Computed values

When MgCu2-type EuAl2 is calculated with r²SCAN, the energy above hull is 0.0 meV/atom, the cohesive energy is 3.56 eV/atom, the states at Fermi level is 0.75 per eV per atom, the unenhanced Sommerfeld coefficient is 5.31 mJ/(mol K²) and the density is 5.26 g/cm³. In the lab, it shows a density of 5.098 g/cm³ (X-ray density). We ran r²SCAN on YPt4Ga6 intermetallic (P-6m2) and found that its energy above hull is 14 meV/atom, its cohesive energy is 4.80 eV/atom, its states at Fermi level is 0.35 per eV per atom, its unenhanced Sommerfeld coefficient is 9.1 mJ/(mol K²), its density is 11.52 g/cm³ and its formation energy with spin-orbit coupling is -0.792 eV/atom. When CsSb2S4 (P-1) is calculated with r2SCAN+rVV10, the isochoric heat capacity (50 K) is 68.6 J/(mol K), the isochoric heat capacity (100 K) is 114.1 J/(mol K), the isochoric heat capacity (200 K) is 151.2 J/(mol K), the isochoric heat capacity (298 K) is 163.1 J/(mol K), the isochoric heat capacity (600 K) is 171.5 J/(mol K) and the isochoric heat capacity (1000 K) is 173.6 J/(mol K). When the dysprosium thulium oxide DyTm3O6 (Ia-3) is calculated with r2SCAN, harmonic, at constant volume, the harmonic heat capacity at 298 K by r2SCAN is 201 J/(mol K). We ran r²SCAN on TiCuSn intermetallic (P6_3/mmc) and found that its energy above hull is 12 meV/atom, its cohesive energy is 4.18 eV/atom, its states at Fermi level is 0.36 per eV per atom, its unenhanced Sommerfeld coefficient is 2.52 mJ/(mol K²), its density is 7.66 g/cm³ and its formation energy with spin-orbit coupling is -0.233 eV/atom. When the zirconium niobium antimonide Zr2NbSb (P4/mmm) is calculated with PBEsol+DMFT, the electronic heat capacity coefficient γ is 6.280 mJ/(mol K²). When the yttrium magnesium silicide YMgSi2 (Pnma) is calculated with r²SCAN, the energy above hull is 80 meV/atom, the cohesive energy is 4.27 eV/atom, the states at Fermi level is 0.26 per eV per atom, the unenhanced Sommerfeld coefficient is 2.44 mJ/(mol K²) and the density is 3.56 g/cm³. When Sc2TeS2 (Fddd) is calculated with r2SCAN, harmonic, at constant volume, the harmonic heat capacity at 298 K by r2SCAN is 115.5 J/(mol K).